{"formula": "Hf6AuSn", "sg": "No. 200", "xc": "PBEsol", "unit-cell volume (8 atoms) [Å³]": 161.8}
{"formula": "Ge5S3Se2", "sg": "No. 71", "xc": "MACE-MPA-0 (machine-learned potential)", "unit-cell volume [Å³]": 425.0, "number of formula units Z": 2, "volume per atom [Å³]": 21.25}